First-principles data

crystal & symmetry & theory & unit-cell volume (Z = 2) [Å³] & volume per atom [Å³] \\
\hline
LiAlF$_4$ & P2$_1$/c & r2SCAN+rVV10 & 114.2 & 9.520 \\